First-principles data

Calculations on triclinic C$_{12}$H$_{8}$F$_{12}$I$_{2}$N$_{2}$ (No. 2) with r2SCAN+rVV10 yield a per-atom electron population of the occupied I(5p) states of 4.9, an iodine 5p band centre (filled states only, valence band top at zero) of -0.37 eV, a per-atom electron population of the occupied F(2p) states of 5.2 and a fluorine 2p band centre (filled states only, valence band top at zero) of -5.50 eV.
With DFT-r2SCAN, we obtain for tetragonal Pt$_{2}$Pd$_{6}$Zr (No. 136) a per-atom electron population of the occupied Zr(4d) states of 2.7, a band center ε_4d − E$_{F}$ of occupied Zr states of -3.25 eV, a per-atom electron population of the occupied Pd(4d) states of 9.3, a band center ε_4d − E$_{F}$ of occupied Pd states of -2.71 eV, a per-atom electron population of the occupied Pt(5d) states of 9.0 and a band center ε_5d − E$_{F}$ of occupied Pt states of -3.02 eV.
With DFT-r2SCAN, we obtain for triclinic ordered Rb$_{0.5}$Li$_{0.5}$NH$_{2}$SO$_{3}$ (No. 2) a per-atom electron population of the occupied Rb(4p) states of 6.0, a rubidium 4p band centre (filled states only, valence band top at zero) of -8.31 eV, a per-atom electron population of the occupied N(2p) states of 4.3, a nitrogen 2p band centre (filled states only, valence band top at zero) of -4.08 eV, a per-atom electron population of the occupied H(1s) states of 0.5 and a hydrogen 1s band centre (filled states only, valence band top at zero) of -6.75 eV.
Calculations on triclinic C$_{17}$H$_{18}$N$_{2}$O$_{3}$ (No. 2) with r2SCAN+rVV10 yield a per-atom electron population of the occupied C(2p) states of 2.8, a carbon 2p band centre (filled states only, valence band top at zero) of -4.39 eV, a per-atom electron population of the occupied H(1s) states of 0.7, a hydrogen 1s band centre (filled states only, valence band top at zero) of -5.36 eV, a per-atom electron population of the occupied O(2p) states of 4.5 and an oxygen 2p band centre (filled states only, valence band top at zero) of -3.16 eV.
Calculations on monoclinic DySm$_{2}$K$_{3}$S$_{6}$ (No. 12) with r2SCAN+rVV10 yield a per-atom electron population of the occupied K(3p) states of 6.0, a potassium 3p band centre (filled states only, valence band top at zero) of -12.66 eV, a per-atom electron population of the occupied Sm(5d) states of 1.8, a per-atom electron population of the occupied Dy(5d) states of 1.8, a per-atom electron population of the occupied S(3p) states of 4.9 and a sulfur 3p band centre (filled states only, valence band top at zero) of -1.37 eV.
Calculations on YCuAu4Ga2 (R-3m) with DFT-r2SCAN yield a per-atom electron population of the occupied Y(4d) states of 2.0, a band center ε_4d − E$_{F}$ of occupied Y states of -2.70 eV, a per-atom electron population of the occupied Cu(3d) states of 9.8, a band center ε_3d − E$_{F}$ of occupied Cu states of -2.58 eV, a per-atom electron population of the occupied Au(5d) states of 9.6 and a band center ε_5d − E$_{F}$ of occupied Au states of -5.08 eV.
With r2SCAN+U, we obtain for trigonal VSnCaF$_{6}$ (No. 163) a per-atom electron population of the occupied F(2p) states of 5.7 and a fluorine 2p band centre (filled states only, valence band top at zero) of -6.14 eV.
With DFT-r2SCAN, we obtain for InGaSnO5 (P2/m) a per-atom electron population of the occupied In(5s) states of 0.5, an indium 5s band centre (filled states only, valence band top at zero) of -4.62 eV, a per-atom electron population of the occupied In(5p) states of 0.7, an indium 5p band centre (filled states only, valence band top at zero) of -2.80 eV, a per-atom electron population of the occupied Ga(4s) states of 0.5 and a gallium 4s band centre (filled states only, valence band top at zero) of -5.61 eV.
Calculations on tetragonal Rh$_{5}$TiY$_{4}$ (No. 123) with DFT-r2SCAN yield a per-atom electron population of the occupied Y(4d) states of 2.0, a band center ε_4d − E$_{F}$ of occupied Y states of -2.56 eV, a per-atom electron population of the occupied Ti(3d) states of 2.7, a band center ε_3d − E$_{F}$ of occupied Ti states of -2.61 eV, a per-atom electron population of the occupied Rh(4d) states of 8.4 and a band center ε_4d − E$_{F}$ of occupied Rh states of -2.62 eV.
Calculations on Li3BP2O8 (P-1) with DFT-r2SCAN yield a per-atom electron population of the occupied B(2p) states of 1.1, a boron 2p band centre (filled states only, valence band top at zero) of -6.49 eV, a per-atom electron population of the occupied P(3p) states of 1.1, a phosphorus 3p band centre (filled states only, valence band top at zero) of -5.09 eV, a per-atom electron population of the occupied O(2p) states of 5.1 and an oxygen 2p band centre (filled states only, valence band top at zero) of -2.67 eV.
With DFT-r2SCAN, we obtain for orthorhombic Al$_{5}$Pd$_{3}$Ba (No. 63) a per-atom electron population of the occupied Ba(5p) states of 6.0, a band center ε_5p − E$_{F}$ of occupied Ba states of -13.42 eV, a per-atom electron population of the occupied Pd(4d) states of 9.4, a band center ε_4d − E$_{F}$ of occupied Pd states of -3.87 eV, a per-atom electron population of the occupied Al(3p) states of 2.2 and a band center ε_3p − E$_{F}$ of occupied Al states of -3.30 eV.
With DFT-r2SCAN, we obtain for cubic RhNbTaTi (No. 216) a per-atom electron population of the occupied Rh(4d) states of 8.2 and a band center ε_4d − E$_{F}$ of occupied Rh states of -3.30 eV.
Calculations on monoclinic Co$_{5}$Sr$_{6}$O$_{15}$ (No. 5) with r2SCAN+U yield a per-atom electron population of the occupied Co(3d) states of 7.0, a cobalt 3d band centre (filled states only, valence band top at zero) of -3.02 eV, a per-atom electron population of the occupied O(2p) states of 5.1 and an oxygen 2p band centre (filled states only, valence band top at zero) of -2.67 eV.
With r2SCAN+rVV10, we obtain for C18H12F4N2S2 (P21/c) a per-atom electron population of the occupied C(2p) states of 2.7, a carbon 2p band centre (filled states only, valence band top at zero) of -5.09 eV, a per-atom electron population of the occupied H(1s) states of 0.7, a hydrogen 1s band centre (filled states only, valence band top at zero) of -5.87 eV, a per-atom electron population of the occupied N(2p) states of 3.5 and a nitrogen 2p band centre (filled states only, valence band top at zero) of -2.97 eV.
Calculations on V3O5F3 (Cc) with r2SCAN+U yield a per-atom electron population of the occupied V(3d) states of 2.9, a vanadium 3d band centre (filled states only, valence band top at zero) of -4.17 eV, a per-atom electron population of the occupied O(2p) states of 4.7, an oxygen 2p band centre (filled states only, valence band top at zero) of -3.85 eV, a per-atom electron population of the occupied F(2p) states of 5.6 and a fluorine 2p band centre (filled states only, valence band top at zero) of -5.13 eV.
Calculations on tetragonal SnZn$_{2}$Rh$_{4}$Zr (No. 123) with DFT-r2SCAN yield a per-atom electron population of the occupied Sn(5s) states of 1.3, a band center ε_5s − E$_{F}$ of occupied Sn states of -9.02 eV, a per-atom electron population of the occupied Sn(5p) states of 2.9 and a band center ε_5p − E$_{F}$ of occupied Sn states of -4.53 eV.
Calculations on orthorhombic Ga$_{2}$Pd$_{2}$Sc (No. 59) with DFT-r2SCAN yield a per-atom electron population of the occupied Ga(4p) states of 2.3 and a band center ε_4p − E$_{F}$ of occupied Ga states of -3.30 eV.
Calculations on orthorhombic GaRu$_{3}$Ta$_{2}$ (No. 65) with DFT-r2SCAN yield a per-atom electron population of the occupied Ga(4p) states of 2.3 and a band center ε_4p − E$_{F}$ of occupied Ga states of -4.47 eV.
Calculations on tetragonal HfNiAsO$_{6}$ (No. 102) with r2SCAN+U yield a per-atom electron population of the occupied As(4p) states of 1.1, an arsenic 4p band centre (filled states only, valence band top at zero) of -5.96 eV, a per-atom electron population of the occupied O(2p) states of 4.9 and an oxygen 2p band centre (filled states only, valence band top at zero) of -3.03 eV.
With DFT-r2SCAN, we obtain for Ag2SbO4 (P4122) a per-atom electron population of the occupied Ag(4d) states of 9.7, a silver 4d band centre (filled states only, valence band top at zero) of -2.42 eV, a per-atom electron population of the occupied Sb(5s) states of 0.7, an antimony 5s band centre (filled states only, valence band top at zero) of -8.96 eV, a per-atom electron population of the occupied Sb(5p) states of 1.1 and an antimony 5p band centre (filled states only, valence band top at zero) of -5.70 eV.
With DFT-r2SCAN, we obtain for cubic Cr$_{4}$CdAgSe$_{8}$ (No. 216) a per-atom electron population of the occupied Ag(4d) states of 9.7, a band center ε_4d − E$_{F}$ of occupied Ag states of -3.63 eV, a per-atom electron population of the occupied Cd(4d) states of 10, a band center ε_4d − E$_{F}$ of occupied Cd states of -8.46 eV, a per-atom electron population of the occupied Cr(3d) states of 4.7 and a band center ε_3d − E$_{F}$ of occupied Cr states of -1.99 eV.
Calculations on triclinic Pt$_{4}$Ni$_{7}$Ta (No. 2) with DFT-r2SCAN yield a per-atom electron population of the occupied Ta(5d) states of 4.0, a band center ε_5d − E$_{F}$ of occupied Ta states of -3.77 eV, a per-atom electron population of the occupied Ni(3d) states of 8.8, a band center ε_3d − E$_{F}$ of occupied Ni states of -2.03 eV, a per-atom electron population of the occupied Pt(5d) states of 9.0 and a band center ε_5d − E$_{F}$ of occupied Pt states of -3.92 eV.
Calculations on rhombohedral Pd$_{9}$Ca$_{2}$Ba (No. 166) with DFT-r2SCAN yield a per-atom electron population of the occupied Ba(5p) states of 6.0, a band center ε_5p − E$_{F}$ of occupied Ba states of -12.88 eV, a per-atom electron population of the occupied Pd(4d) states of 9.5 and a band center ε_4d − E$_{F}$ of occupied Pd states of -2.47 eV.
Calculations on SrPd4In (F-43m) with DFT-r2SCAN yield a per-atom electron population of the occupied Pd(4d) states of 9.4, a band center ε_4d − E$_{F}$ of occupied Pd states of -2.57 eV, a per-atom electron population of the occupied In(5s) states of 1.5, a band center ε_5s − E$_{F}$ of occupied In states of -5.02 eV, a per-atom electron population of the occupied In(5p) states of 1.9 and a band center ε_5p − E$_{F}$ of occupied In states of -2.98 eV.